r2SCAN predicts that CdPbK2F6 (space group P21/c, #14) has a K 3p orbital occupancy per atom of 6.0, an occupied K 3p band centre relative to the VBM of -11.44 eV, a Pb 6s orbital occupancy per atom of 1.9, an occupied Pb 6s band centre relative to the VBM of -4.76 eV, a Pb 6p orbital occupancy per atom of 0.7 and an occupied Pb 6p band centre relative to the VBM of -3.46 eV.
r2SCAN predicts that Pt5Pd5La2 (space group Pmmm, #47) has a Pt 5d orbital occupancy per atom of 9.0 and a barycentre of the filled part of the Pt 5d band referenced to the Fermi energy of -3.22 eV.
r2SCAN gives InSc2 (space group P63/mmc, #194) a Sc 3d orbital occupancy per atom of 1.8, a barycentre of the filled part of the Sc 3d band referenced to the Fermi energy of -1.21 eV, an In 5s orbital occupancy per atom of 1.2, a barycentre of the filled part of the In 5s band referenced to the Fermi energy of -5.87 eV, an In 5p orbital occupancy per atom of 2.9 and a barycentre of the filled part of the In 5p band referenced to the Fermi energy of -1.87 eV.
r2SCAN predicts that Rh4ScLa2Si3 (space group P-4m2, #115) has a Rh 4d orbital occupancy per atom of 8.4, a barycentre of the filled part of the Rh 4d band referenced to the Fermi energy of -2.96 eV, a Si 3p orbital occupancy per atom of 2.8 and a barycentre of the filled part of the Si 3p band referenced to the Fermi energy of -3.38 eV.